compound & functional & remark & result \\
\hline
GaF$_{3}$(01$\bar{1}$2) contacted by YB$_{12}$(110) & r2SCAN+rVV10 with HSE06 band edges & this method failed a lab check: a barrier's change between two metals on one substrate & φ$_{Bn}$ 2.21 eV; φ$_{Bp}$ 5.55 eV \\
ZnO(10$\bar{1}$0) covered by Pd$_{3}$B & r2SCAN with HSE06 band edges & this method failed its lab check & φ$_{Bn}$ -0.01 eV; φ$_{Bp}$ 2.51 eV \\
HfSe$_{2}$ monolayer/Nb$_{2}$CS$_{2}$ & r2SCAN+rVV10 with HSE06 band edges & this method failed a lab check: a barrier's change between two contacts, against spectra & φ$_{Bn}$ 0.904 eV; φ$_{Bp}$ 0.232 eV \\
a-Ta$_{0.5}$Tb$_{0.5}$O$_{1.71}$N$_{0.19}$/4H-SiC stack & r2SCAN with hybrid band edges & a learned potential made the glass; this method failed a lab check: barrier for electrons; 4f levels left out & conduction-edge offset (barrier for electrons) 0.176 eV \\